{"formula": "AlP", "sg": "P42/mnm", "xc": "GFN1-xTB (tight binding)", "unit cell volume (8 atoms) [Å³]": 180.0, "volume per atom [Å³]": 22.50}
{"formula": "Ni5 Pd1 Se5 Te3", "sg": "Cm", "xc": "r²SCAN", "unit cell volume (28 atoms) [Å³]": 547.6}
{"formula": "N1 O1 Ti3", "sg": "Pm", "xc": "r²SCAN", "cell volume V [Å³]": 58.60, "number of atoms in the cell": 5}
{"formula": "Cl6 Rb2 W1", "sg": "I4/mmm", "xc": "r²SCAN+U+rVV10", "conventional cell volume [Å³]": 489.2, "number of formula units Z": 2, "volume per atom [Å³]": 27.18}
{"formula": "Hg4 Mg1 S2 Se3", "sg": "R3m", "xc": "BEEF-vdW", "unit cell volume (hexagonal axes) [Å³]": 876.6, "number of atoms in the cell": 30}
{"formula": "O3 Sr1 Ti1", "sg": "Imma", "xc": "PBE", "unit cell volume [Å³]": 243.6, "number of atoms in the cell": 20}
{"formula": "Ag3Si8H8I3", "sg": "P321", "xc": "r²SCAN", "volume of the conventional unit cell [Å³]": 515.0, "number of formula units Z": 1}
{"formula": "Ca2 I6 Pb1", "sg": "P-31m", "xc": "HSE06+D3", "unit cell volume [Å³]": 386.3, "number of formula units Z": 1}
{"formula": "AgCd2GaO4", "sg": "C2", "xc": "MACE-MPA-0 (machine-learned potential)", "unit-cell volume (16 atoms) [Å³]": 249.8}
{"formula": "Fe1 O6 Ru1 Sr1", "sg": "P-31c", "xc": "PBEsol", "remark": "doubtful", "cell volume [Å³]": 230.0, "number of formula units Z": 2}
{"formula": "Bi1 S1 Te1 Tl1", "sg": "R3m", "xc": "r²SCAN", "unit cell volume (hexagonal axes, Z = 3) [Å³]": 378.1}
{"formula": "K2CuF4", "sg": "Fmmm", "xc": "LDA", "remark": "not the ground state", "unit cell volume [Å³]": 391.9, "number of atoms in the cell": 28, "volume per atom [Å³]": 14.00}